Computed values

1. Sc3Nb2C4 (space group R-3m): r²SCAN unit cell volume (hexagonal axes, Z = 3) 359.6 Å³
2. Ni8Rh3 (space group C2/m): r²SCAN volume of the unit cell 255.4 Å³, number of formula units Z 2